DFT results

## Zn5Cd2S4Se3 (R3m)
Stillinger-Weber (force field) results
volume of the unit cell (hexagonal axes, Z = 3): 939.6 Å³

## Co3Cr4Zr2C3 (C2/c)
r²SCAN results
volume of the unit cell: 560.2 Å³
number of formula units Z: 4
volume per atom: 11.67 Å³

## ZnCu5Sc6 (Cmmm)
GGA-PBEsol results
volume of the unit cell (Z = 2): 402.3 Å³

## AgAuNi2 (Fm-3m)
LAK results
volume of the unit cell: 239.7 Å³
number of atoms in the cell: 16
volume per atom: 14.98 Å³